First-principles data

formula & symmetry & method & remark & result \\
\hline
Mg$_2$MoNbO$_6$ & R3 & r2SCAN+U & - & maximum phonon frequency 770 cm⁻¹; highest LO phonon frequency at Γ 763 cm⁻¹; phonon band center 374 cm⁻¹; first-moment Debye temperature 717 K; largest gap in the phonon spectrum 97 cm⁻¹; zero-point energy (ZPE) 69.5 meV per atom \\
AgNiO$_8$S$_2$ & P$\bar{1}$ & r2SCAN+U & - & maximum phonon frequency 1237 cm⁻¹; highest LO phonon frequency at Γ 1235 cm⁻¹; phonon band center 475 cm⁻¹; first-moment Debye temperature 912 K; largest gap in the phonon spectrum 239 cm⁻¹; zero-point energy (ZPE) 88.4 meV per atom \\
YCo2Si2 & I4/mmm & r²SCAN & - & maximum phonon frequency 410 cm⁻¹; phonon band center 265 cm⁻¹; first-moment Debye temperature 509 K; largest gap in the phonon spectrum 92 cm⁻¹; zero-point energy (ZPE) 49.3 meV per atom; c$_V$(298 K) 0.409 J/(g K) \\
B$_4$F$_2$Gd$_4$O$_{11}$ & C2/c & r²SCAN & - & maximum phonon frequency 1398 cm⁻¹; highest LO phonon frequency at Γ 1398 cm⁻¹; phonon band center 487 cm⁻¹; first-moment Debye temperature 934 K; largest gap in the phonon spectrum 105 cm⁻¹; zero-point energy (ZPE) 90.5 meV per atom \\
FeC$_4$O$_4$·2H$_2$O & R$\bar{3}$ & r2SCAN+U+rVV10 & - & maximum phonon frequency 3428 cm⁻¹; highest LO phonon frequency at Γ 3428 cm⁻¹; phonon band center 887 cm⁻¹; first-moment Debye temperature 1701 K; largest gap in the phonon spectrum 1514 cm⁻¹; zero-point energy (ZPE) 165.0 meV per atom \\
CuCrSe2 & R3m & r²SCAN & may be too low, without LO-TO splitting & maximum phonon frequency 298 cm⁻¹ \\
alpha-BeBr$_2$ & - & r2SCAN+rVV10 & - & maximum phonon frequency 611 cm⁻¹; phonon band center 229 cm⁻¹; first-moment Debye temperature 439 K; largest gap in the phonon spectrum 174 cm⁻¹; zero-point energy (ZPE) 42.6 meV per atom; c$_V$(298 K) 0.384 J/(g K) \\
inverse spinel Ga$_2$MgO$_4$ & Imma & r²SCAN & - & maximum phonon frequency 752 cm⁻¹; highest LO phonon frequency at Γ 752 cm⁻¹; phonon band center 401 cm⁻¹; first-moment Debye temperature 770 K; largest gap in the phonon spectrum 0 cm⁻¹; zero-point energy (ZPE) 74.6 meV per atom \\